Calculated properties

HfSnSe2Te2 (Pm) by r2SCAN+D3(BJ) => cell volume per atom 30 Å³ per atom
Y2Mg3Zn3 (R3m) by r2SCAN => cell volume per atom 21 Å³ per atom
BaO (100) (Fm-3m) on top of AuBr (001) (P4_2/ncm) by r2SCAN+rVV10 => work of separation 0.330 J m⁻², minimum atom–atom distance between film and substrate 3.14 Å, interface dipole potential -1.00 eV
La2Ga3Ge (Pmm2, No. 25) by r2SCAN => enthalpy of formation -0.9 eV/atom